Computed values

Formula & Symmetry & System & Theory & Remark & Result \\
\hline
Y5Ag4Ga & P4/mmm & - & r2SCAN meta-GGA & - & real dielectric function ε$_{1}$(633 nm) -3.4; imaginary part of the dielectric function at 633 nm 12 \\
Ga2Al2BP5 & R3m & - & MS0 & - & calculated band gap E$_{g}$ 1.6 eV \\
SnZrS$_{2}$Te$_{2}$ & - & bromine on the sulfur site (Br$_{\mathrm{S}}$) (next to 2 Sn and 1 Zr) in a sheet, 1/12 substitution & HSE06 hybrid DFT & - & ΔE$_{sub}$ -0.6 eV \\
Zn$_{2}$LaSr & P4/mmm, No. 123 & - & r2SCAN meta-GGA & - & lightness (L*) 83; color coordinate a* -4; CIELAB b* 2; C* 4 \\
KHo2CuSe4 & Cmcm & - & HSE06 hybrid DFT & 4f levels left out & calculated band gap E$_{g}$ 1.7 eV \\
SnPt$_{5}$Mg$_{2}$ & Pbam, No. 55 & - & r2SCAN meta-GGA & - & ratio of absorption cross-section to particle volume for a small sphere suspended in water at wavelengths of 400 to 700 nm 14 μm²/μm³; ratio of absorption cross-section to particle volume for a small sphere suspended in water at wavelengths of 700 to 1350 nm 2.3 μm²/μm³ \\
Ca2Ni3Ge5 & Ibam & - & r2SCAN meta-GGA & - & lightness (L*) 75; color coordinate a* 3; CIELAB b* 4; C* 5 \\
PdSO$_{4}$ & Cc, No. 9 & - & r²SCAN+rVV10 & - & first-neighbor distance r(S–O) 1.48 Å; first-neighbor distance r(Pd–O) 2.01 Å \\
Mo$_{2}$Sr$_{5}$N$_{7}$ & P$\bar{1}$, No. 2 & - & r²SCAN shifted to the HSE06 gap & - & long-wavelength index of refraction 2.37; ε$_{inf}$ 5.63; n at 589 nm 2.56; Δn(λ → ∞) 0.158; birefringence Δn at 589 nm 0.209; threshold energy for direct absorption of 1 per micrometer 2.29 eV \\
BaGeTe2 & C2/c & - & r²SCAN+rVV10 & without LO-TO splitting & highest-frequency Γ mode without LO–TO splitting 164 cm-1 \\
BaV2O6 & C2/m & (20-1) surface, ending in O over V, from the bulk band edges & r2SCAN meta-GGA & - & conduction band minimum below the vacuum level 5.4 eV \\
K2Sr2PuO6 & C2/m & - & r²SCAN+U & - & first-neighbor distance r(Pu–O) 2.06 Å; first-neighbor distance r(Sr–O) 2.48 Å; first-neighbor distance r(K–O) 2.75 Å \\
Mg$_{6}$GeO$_{8}$ & Fm$\bar{3}$m, No. 225 & - & DD-RSH-CAM+SOC & - & calculated band gap E$_{g}$ 8.4 eV \\
UPtBaO$_{6}$ & P$\bar{3}$1c, No. 163 & - & HSE06 hybrid DFT & - & calculated E$_{g}$ (direct) 3.03 eV; calculated band gap including spin-orbit coupling 2.81 eV; calculated direct band gap with SOC 2.81 eV \\
AuAg$_{2}$I$_{3}$Br$_{2}$ & P$\bar{1}$, No. 2 & cell parameters taken from K$_{2}$AuI$_{3}$Br$_{2}$ & HSE06 hybrid DFT & - & calculated band gap E$_{g}$ 1.0 eV \\
LaAsO3 & R3m & - & DFT (PBEsol) & - & calculated direct band gap 4.113 eV \\